DFT-r2SCAN gives ScTiRu2 (P4/mmm) a colour parameter L* of 78, a CIE a* of -1, a b* (CIELAB color) of 1 and a chroma C* of 2.
r2SCAN+rVV10 predicts that non-crystalline Ge₂₈As₂₉Te₂₃Se₂₀ (at.%) (remark: a learned potential made the glass; this method failed its lab check; its conductivities tend to be low) has an Allen-Feldman thermal conductivity at 100 K of 0.136 W/(m K), an Allen-Feldman thermal conductivity at 150 K of 0.143 W/(m K), an Allen-Feldman thermal conductivity at 200 K of 0.147 W/(m K), an Allen-Feldman thermal conductivity at 250 K of 0.148 W/(m K), an Allen-Feldman thermal conductivity at 400 K of 0.150 W/(m K) and an Allen-Feldman thermal conductivity at 500 K of 0.150 W/(m K).
DFT-r2SCAN gives Ni2Ge on Cd2SeTe(110) an interfacial energy γ of 1.14 J m⁻².
DFT-r2SCAN gives the (0001) facet of Ba₃Ho₄O₉ (R32) (top layer Ho, then 3 O) a surface energy σ of 1.41 J m⁻².
DFT-r2SCAN gives Na₂PtCl₂F₄ (C2/m) an unsigned quadrupole coupling constant (QCC) of Cl of 51.6 MHz, a maximum chlorine nuclear quadrupole resonance (NQR) frequency of 25.8 MHz, a main component Vzz of the EFG tensor at F of 21.1 ×10²¹ V/m² and a ηQ(F) of 0.10.
r2SCAN with HSE06 band edges gives InAlP₂(001) covered by TiH₂ (remark: this method failed its lab check) a ΦBn of 0.90 eV and a ΦBp of 1.33 eV.
DFT-r2SCAN gives Zr₅Au₃B (P6₃/mcm) a Re(ε) at 633 nm of -8.0 and an imaginary part of the dielectric function at 633 nm of 27.
DFT-r2SCAN predicts that Cr3Si-type trimolybdenum silicide has a superconducting gap Δ of 0.12 meV, a London penetration depth λL of 40 nm, a ξ of 820 nm, a renormalized Sommerfeld coefficient γ0(1 + λep) of 5.9 mJ/(K² mol of formula units), a spin-summed Fermi-level DOS of 0.44 per eV per atom and a ħω_p of 5.8 eV.
PET-OMat-S (machine-learned potential) gives Ru₃RhAl₄ (Cmmm) (remark: without LO-TO splitting) a highest phonon wavenumber at q = 0 (without LO–TO splitting) of 339 cm-1.
r2SCAN+rVV10 predicts that BiCl3 (Pnma) has an average Bader volume per Bi atom of 20.5 Å^3 and an average Bader volume per Cl atom of 27.8 Å^3.
r2SCAN with HSE06 band edges predicts that interstitial H in Tb3Cu3Sb4 (I-43d) (in the growth that favours it most) has a ΔEf(q = +1) with the Fermi energy at the VBM of 1.15 eV, a ΔEf(q = 0) with the Fermi energy at the VBM of 1.72 eV and a ΔEf(q = -1) with the Fermi energy at the VBM of 2.46 eV.
r2SCAN+rVV10 predicts that CsAg₂RuBr₈ (P1̄) has an average Bader volume per Cs atom of 39.4 Å^3, an average Bader volume per Ag atom of 20.8 Å^3, an average Bader volume per Ru atom of 13.8 Å^3 and an average Bader volume per Br atom of 32.2 Å^3.
r2SCAN with spin–orbit coupling predicts that Rb₂HfTeO₆ (Fm3̄m) has a valence-band split-off energy of 0.018 eV, a spin splitting of the valence band of 0.00 meV, a valence-band spin-splitting strength αv of 0.00 eV Å, a SOC-induced conduction-band spin splitting of 0.00 meV and a spin-splitting coefficient αCB of 0.00 eV Å.
r2SCAN+rVV10 predicts that C₁₂H₁₄N₄O₄ (Fdd2) has an average Bader volume per C atom of 9.6 Å^3, an average Bader volume per H atom of 4.2 Å^3, an average Bader volume per O atom of 17.4 Å^3 and an average Bader volume per N atom of 13.7 Å^3.
HSE06 with spin–orbit coupling gives negative charge carriers (e⁻) in Ba₂NF (R3̄m) a maximum PF/τ at 300 K of 11 ×10¹⁰ W/(m K² s), a maximum PF/τ at 600 K of 30 ×10¹⁰ W/(m K² s) and a maximum PF/τ at 900 K of 56 ×10¹⁰ W/(m K² s).
DFT (LDA) gives LiIrSe₂ (P3̄m1) a harmonic average of the effective mass of holes over crystal directions of 0.508 m0, a GH of 44.17 GPa, a VRH-averaged elastic modulus E of 110.1 GPa, a C11 of 185.3 GPa and a C12 of 62.58 GPa.